First-principles data

SevenNet-0 (machine-learned potential) gives Ga₂AsBi (P4̄m2) a cell volume of 113.3 Å³ and a number of formula units Z of 1. HSE06 predicts that Au2MgSiS3Se (Cm) has a unit cell volume (16 atoms) of 358.4 Å³.